| Compound | Method | Remark | Result |
|---|---|---|---|
| NaTaO3/Na0.5Ag0.5NbO3 heterojunction (substrate: SrTiO3(001)) | a dielectric-dependent hybrid + spin-orbit coupling | this method failed a lab check: barrier for electrons | conduction band offset of Na0.5Ag0.5NbO3 with respect to NaTaO3 -0.937 eV |
| MgS/MgS0.75Te0.25 heterojunction (substrate: GaAs(001)) | HSE06 + spin-orbit coupling | - | conduction band offset of MgS0.75Te0.25 with respect to MgS -0.0288 eV; computed band gap of MgS 4.53 eV; computed band gap of MgS0.75Te0.25 2.95 eV |
| In0.4375Ga0.5625As0.0625P0.9375/In0.0625Al0.9375As on GaAs(001) | HSE06 + spin-orbit coupling | - | conduction band offset of In0.0625Al0.9375As with respect to In0.4375Ga0.5625As0.0625P0.9375 -0.006 eV; valence band offset of In0.4375Ga0.5625As0.0625P0.9375 with respect to In0.0625Al0.9375As 0.048 eV; computed band gap of In0.4375Ga0.5625As0.0625P0.9375 1.881 eV; computed band gap of In0.0625Al0.9375As 1.923 eV |
| Ge/Si0.75Ge0.125Sn0.125 heterojunction (substrate: Si(001)) | HSE06 + spin-orbit coupling | - | conduction band offset of Si0.75Ge0.125Sn0.125 with respect to Ge -0.385 eV; valence band offset of Ge with respect to Si0.75Ge0.125Sn0.125 0.460 eV; computed band gap of Ge 0.455 eV; computed band gap of Si0.75Ge0.125Sn0.125 0.530 eV |
| In0.375Ga0.625As0.625P0.375/In0.5625Ga0.4375P heterojunction (substrate: In0.5625Ga0.4375P(001)) | HSE06 + spin-orbit coupling | - | conduction band offset of In0.5625Ga0.4375P with respect to In0.375Ga0.625As0.625P0.375 0.224 eV; valence band offset of In0.375Ga0.625As0.625P0.375 with respect to In0.5625Ga0.4375P 0.364 eV; computed band gap of In0.375Ga0.625As0.625P0.375 1.228 eV; computed band gap of In0.5625Ga0.4375P 1.816 eV |
| Al0.8125Ga0.1875As/AlP0.875Sb0.125 heterojunction (substrate: AlAs(001)) | HSE06 + spin-orbit coupling | - | conduction band offset of AlP0.875Sb0.125 with respect to Al0.8125Ga0.1875As -0.458 eV; valence band offset of Al0.8125Ga0.1875As with respect to AlP0.875Sb0.125 0.058 eV; computed band gap of Al0.8125Ga0.1875As 1.980 eV; computed band gap of AlP0.875Sb0.125 1.581 eV |
| Al0.875Ga0.125As0.0625Sb0.9375/In0.9375Al0.0625As0.875Sb0.125 on GaSb(001) | HSE06 + spin-orbit coupling | - | conduction band offset of In0.9375Al0.0625As0.875Sb0.125 with respect to Al0.875Ga0.125As0.0625Sb0.9375 -1.299 eV; valence band offset of Al0.875Ga0.125As0.0625Sb0.9375 with respect to In0.9375Al0.0625As0.875Sb0.125 0.107 eV; computed band gap of Al0.875Ga0.125As0.0625Sb0.9375 1.443 eV; computed band gap of In0.9375Al0.0625As0.875Sb0.125 0.250 eV |
| KTa0.25Nb0.75O3/CaZrO3 heterojunction (substrate: SrTiO3(001)) | a dielectric-dependent hybrid + spin-orbit coupling | this method failed a lab check: barrier for electrons | conduction band offset of CaZrO3 with respect to KTa0.25Nb0.75O3 2.915 eV |
| Al0.8125Ga0.1875As/Ge heterojunction (substrate: Ge(110)) | HSE06 + spin-orbit coupling | this method failed a lab check: barrier for electrons | conduction band offset of Ge with respect to Al0.8125Ga0.1875As -0.112 eV |
| In0.5625Ga0.4375As0.9375P0.0625/In0.5Al0.5As heterojunction (substrate: InP(001)) | HSE06 + spin-orbit coupling | - | conduction band offset of In0.5Al0.5As with respect to In0.5625Ga0.4375As0.9375P0.0625 0.521 eV; valence band offset of In0.5625Ga0.4375As0.9375P0.0625 with respect to In0.5Al0.5As 0.249 eV; computed band gap of In0.5625Ga0.4375As0.9375P0.0625 0.659 eV; computed band gap of In0.5Al0.5As 1.43 eV |
| Si0.65625Ge0.34375/Si heterojunction (substrate: Si(110)) | HSE06 + spin-orbit coupling | - | conduction band offset of Si with respect to Si0.65625Ge0.34375 -0.084 eV; valence band offset of Si0.65625Ge0.34375 with respect to Si 0.376 eV; computed band gap of Si0.65625Ge0.34375 0.831 eV; computed band gap of Si 1.123 eV |
| Si/Si0.875Ge0.125 heterojunction (substrate: Si0.25Ge0.75(001)) | HSE06 + spin-orbit coupling | - | conduction band offset of Si0.875Ge0.125 with respect to Si 0.097 eV; valence band offset of Si with respect to Si0.875Ge0.125 -0.063 eV; computed band gap of Si 0.627 eV; computed band gap of Si0.875Ge0.125 0.662 eV |
| AlP0.1875Sb0.8125/GaSb heterojunction (substrate: GaSb(001)) | HSE06 + spin-orbit coupling | - | conduction band offset of GaSb with respect to AlP0.1875Sb0.8125 -0.184 eV; valence band offset of AlP0.1875Sb0.8125 with respect to GaSb -0.534 eV; computed band gap of AlP0.1875Sb0.8125 1.31 eV; computed band gap of GaSb 0.589 eV |
| Ge/Zn0.375Cd0.625S on GaAs(110) | HSE06 + spin-orbit coupling | this method failed a lab check: barrier for electrons | conduction band offset of Zn0.375Cd0.625S with respect to Ge -0.278 eV |
| GaN/Al0.3125Ga0.6875N heterojunction (substrate: GaN(10−10)) | HSE06 + spin-orbit coupling | - | conduction band offset of Al0.3125Ga0.6875N with respect to GaN 0.292 eV; computed band gap of GaN 3.222 eV; computed band gap of Al0.3125Ga0.6875N 3.695 eV |
| SrZrO3/SrHfO3 heterojunction (substrate: SrHfO3(001)) | a dielectric-dependent hybrid + spin-orbit coupling | this method failed a lab check: barrier for electrons | conduction band offset of SrHfO3 with respect to SrZrO3 0.536 eV |
| YAl0.5Sc0.5O3/SrGeO3 heterojunction (substrate: SrTiO3(001)) | a dielectric-dependent hybrid + spin-orbit coupling | this method failed a lab check: barrier for electrons | conduction band offset of SrGeO3 with respect to YAl0.5Sc0.5O3 -4.436 eV |
| Ba0.5Sr0.5Zr0.5Ge0.5O3/Sr0.5Pb0.5HfO3 heterojunction (substrate: Sr0.5Pb0.5HfO3(001)) | a dielectric-dependent hybrid + spin-orbit coupling | this method failed a lab check: barrier for electrons | conduction band offset of Sr0.5Pb0.5HfO3 with respect to Ba0.5Sr0.5Zr0.5Ge0.5O3 -0.778 eV |
| Hg0.5625Cd0.4375Te/Hg0.125Mg0.875Te on CdTe(001) | HSE06 + spin-orbit coupling | - | conduction band offset of Hg0.125Mg0.875Te with respect to Hg0.5625Cd0.4375Te 1.409 eV; valence band offset of Hg0.5625Cd0.4375Te with respect to Hg0.125Mg0.875Te 0.732 eV; computed band gap of Hg0.5625Cd0.4375Te 0.315 eV; computed band gap of Hg0.125Mg0.875Te 2.456 eV |
| Al0.875Ga0.125As0.875P0.125/Al0.3125Ga0.6875As heterojunction (substrate: GaAs(110)) | HSE06 + spin-orbit coupling | - | conduction band offset of Al0.3125Ga0.6875As with respect to Al0.875Ga0.125As0.875P0.125 0.121 eV; valence band offset of Al0.875Ga0.125As0.875P0.125 with respect to Al0.3125Ga0.6875As -0.382 eV; computed band gap of Al0.875Ga0.125As0.875P0.125 1.980 eV; computed band gap of Al0.3125Ga0.6875As 1.719 eV |
| In0.3125Ga0.6875As/In0.3125Al0.6875As0.1875P0.8125 heterojunction (substrate: In0.25Ga0.75As(001)) | HSE06 + spin-orbit coupling | - | conduction band offset of In0.3125Al0.6875As0.1875P0.8125 with respect to In0.3125Ga0.6875As 0.447 eV; valence band offset of In0.3125Ga0.6875As with respect to In0.3125Al0.6875As0.1875P0.8125 0.613 eV; computed band gap of In0.3125Ga0.6875As 0.809 eV; computed band gap of In0.3125Al0.6875As0.1875P0.8125 1.87 eV |
| GaAs0.6875P0.3125/Al0.0625Ga0.9375As0.5625P0.4375 on AlAs0.625P0.375(110) | HSE06 + spin-orbit coupling | - | conduction band offset of Al0.0625Ga0.9375As0.5625P0.4375 with respect to GaAs0.6875P0.3125 0.0876 eV; valence band offset of GaAs0.6875P0.3125 with respect to Al0.0625Ga0.9375As0.5625P0.4375 0.0900 eV; computed band gap of GaAs0.6875P0.3125 1.70 eV; computed band gap of Al0.0625Ga0.9375As0.5625P0.4375 1.88 eV |
| Si0.65625Ge0.34375/Si0.90625Ge0.09375 heterojunction (substrate: Si(001)) | HSE06 + spin-orbit coupling | - | conduction band offset of Si0.90625Ge0.09375 with respect to Si0.65625Ge0.34375 -0.0876 eV; valence band offset of Si0.65625Ge0.34375 with respect to Si0.90625Ge0.09375 0.258 eV; computed band gap of Si0.65625Ge0.34375 0.875 eV; computed band gap of Si0.90625Ge0.09375 1.05 eV |
| In0.6875Al0.3125P/InAs0.9375P0.0625 heterojunction (substrate: InP(001)) | HSE06 + spin-orbit coupling | - | conduction band offset of InAs0.9375P0.0625 with respect to In0.6875Al0.3125P -0.861 eV; valence band offset of In0.6875Al0.3125P with respect to InAs0.9375P0.0625 -0.585 eV; computed band gap of In0.6875Al0.3125P 1.835 eV; computed band gap of InAs0.9375P0.0625 0.388 eV |
| In0.8125Al0.1875P/InP heterojunction (substrate: InP(001)) | HSE06 + spin-orbit coupling | - | conduction band offset of InP with respect to In0.8125Al0.1875P -0.250 eV; valence band offset of In0.8125Al0.1875P with respect to InP -0.041 eV; computed band gap of In0.8125Al0.1875P 1.676 eV; computed band gap of InP 1.384 eV |
| YInO3/BaTiO3 heterojunction (substrate: LaScO3(001)) | a dielectric-dependent hybrid + spin-orbit coupling | this method failed a lab check: barrier for electrons | conduction band offset of BaTiO3 with respect to YInO3 -1.484 eV |
| In0.1875Ga0.8125As0.3125Sb0.6875/In0.375Ga0.625As0.3125Sb0.6875 heterojunction (substrate: InAs(001)) | HSE06 + spin-orbit coupling | - | conduction band offset of In0.375Ga0.625As0.3125Sb0.6875 with respect to In0.1875Ga0.8125As0.3125Sb0.6875 -0.036 eV; valence band offset of In0.1875Ga0.8125As0.3125Sb0.6875 with respect to In0.375Ga0.625As0.3125Sb0.6875 0.013 eV; computed band gap of In0.1875Ga0.8125As0.3125Sb0.6875 0.340 eV; computed band gap of In0.375Ga0.625As0.3125Sb0.6875 0.318 eV |
| Ge/Si0.46875Ge0.4375Sn0.09375 heterojunction (substrate: Ge(001)) | HSE06 + spin-orbit coupling | - | conduction band offset of Si0.46875Ge0.4375Sn0.09375 with respect to Ge -0.139 eV; valence band offset of Ge with respect to Si0.46875Ge0.4375Sn0.09375 0.212 eV; computed band gap of Ge 0.716 eV; computed band gap of Si0.46875Ge0.4375Sn0.09375 0.788 eV |
| Al0.0625Ga0.9375As0.375P0.625/In0.0625Al0.9375As0.125P0.875 heterojunction (substrate: GaAs(110)) | HSE06 + spin-orbit coupling | - | conduction band offset of In0.0625Al0.9375As0.125P0.875 with respect to Al0.0625Ga0.9375As0.375P0.625 -0.285 eV; valence band offset of Al0.0625Ga0.9375As0.375P0.625 with respect to In0.0625Al0.9375As0.125P0.875 0.601 eV; computed band gap of Al0.0625Ga0.9375As0.375P0.625 1.73 eV; computed band gap of In0.0625Al0.9375As0.125P0.875 2.05 eV |
| In0.625Al0.375As0.5625P0.4375/InP heterojunction (substrate: InP(001)) | HSE06 + spin-orbit coupling | - | conduction band offset of InP with respect to In0.625Al0.375As0.5625P0.4375 -0.238 eV; valence band offset of In0.625Al0.375As0.5625P0.4375 with respect to InP 0.112 eV; computed band gap of In0.625Al0.375As0.5625P0.4375 1.510 eV; computed band gap of InP 1.384 eV |
| In0.625Al0.375As0.3125P0.6875/Al0.6875Ga0.3125As heterojunction (substrate: GaAs(001)) | HSE06 + spin-orbit coupling | - | conduction band offset of Al0.6875Ga0.3125As with respect to In0.625Al0.375As0.3125P0.6875 0.079 eV; valence band offset of In0.625Al0.375As0.3125P0.6875 with respect to Al0.6875Ga0.3125As -0.023 eV; computed band gap of In0.625Al0.375As0.3125P0.6875 1.898 eV; computed band gap of Al0.6875Ga0.3125As 1.954 eV |
| Zn0.5Cd0.0625Mg0.4375S0.25Se0.75/Zn0.3125Mg0.6875S0.5Se0.5 on ZnSe(001) | HSE06 + spin-orbit coupling | - | conduction band offset of Zn0.3125Mg0.6875S0.5Se0.5 with respect to Zn0.5Cd0.0625Mg0.4375S0.25Se0.75 0.153 eV; valence band offset of Zn0.5Cd0.0625Mg0.4375S0.25Se0.75 with respect to Zn0.3125Mg0.6875S0.5Se0.5 0.398 eV; computed band gap of Zn0.5Cd0.0625Mg0.4375S0.25Se0.75 2.847 eV; computed band gap of Zn0.3125Mg0.6875S0.5Se0.5 3.398 eV |